First-principles data

compound & symmetry & system & functional & result \\
\hline
Ba2CaCu2HgO6 & P4/mmm & - & r2SCAN+U & mean Bader charge (Ba) 1.55 e; mean Bader charge (Ca) 1.58 e; mean Bader charge (Cu) 1.05 e; mean Bader charge (Hg) 0.67 e; mean Bader charge (O) -1.24 e \\
NiTa4S8 & P63/mmc & - & DFT-r2SCAN & resistivity times mean free path along worst axis 151 ×10⁻¹⁶ Ω m²; spin polarisation of current 19 % \\
V6ZnAl & Amm2 & - & DFT-r2SCAN & formation energy -0.14 eV/atom \\
Ba4B2ON4 & Cmce & electron transport & HSE06 + spin-orbit coupling & highest power factor over relaxation time (300 K) 16 ×10¹⁰ W/(m K² s); highest power factor over relaxation time (600 K) 26 ×10¹⁰ W/(m K² s); highest power factor over relaxation time (900 K) 35 ×10¹⁰ W/(m K² s) \\